First-principles data

Compound & Space group & Theory & Result \\
\hline
AsSeBr & P21/m & r2SCAN+D3(BJ) & unit-cell volume (Z = 2) 159.9 Å³ \\
Ba5Mo2Tc2O15 & P63/mmc & r2SCAN+U & cell volume (48 atoms) 671.5 Å³ \\
Sn2BiNaO6 & C2/m & MACE-MPA-0 (machine-learned potential) & unit cell volume (20 atoms) 338.5 Å³ \\
RhTaO4 & P2/c & r²SCAN & unit-cell volume (Z = 4) 269.3 Å³; volume per atom 11.22 Å³ \\
Au2Cu2Pd & C2/m & PBEsol & volume of the conventional unit cell 145.5 Å³; number of atoms in the cell 10; volume per atom 14.55 Å³ \\
NbTaC2 & P-3m1 & SevenNet-0 (machine-learned potential) & unit cell volume (4 atoms) 47.56 Å³ \\
TlAsS2 & R3m & HSE06 & conventional cell volume (hexagonal axes) 280.2 Å³; number of atoms in the cell 12; volume per atom 23.35 Å³ \\
TaHf2CaO6 & Immm & r2SCANh & unit cell volume 507.6 Å³; number of atoms in the cell 40; volume per atom 12.69 Å³ \\
La4O & Pm-3m & HSE06 & volume of the unit cell (5 atoms) 141.3 Å³ \\
Sn2Ti3O10 & Cmm2 & r2SCAN+rVV10 & unit cell volume 660.6 Å³; number of formula units Z 4 \\
FeNbSb & F-43m & r²SCAN & unit cell volume (Z = 4) 208.0 Å³ \\
MgYCsSe3 & Cmcm & PBEsol & unit-cell volume (Z = 4) 732.4 Å³ \\
Au2RbCs & Amm2 & PBE & unit cell volume 320.6 Å³; number of atoms in the cell 8 \\
Cu2MgTe2 & P-3m1 & HSE06+D3 & unit cell volume (5 atoms) 103.0 Å³ \\
Rh2In11 & Pm & r²SCAN & unit cell volume (13 atoms) 327.1 Å³ \\
Na2TeO3 & Cm & r²SCAN & volume of the conventional unit cell 178.1 Å³; number of atoms in the cell 12; volume per atom 14.84 Å³ \\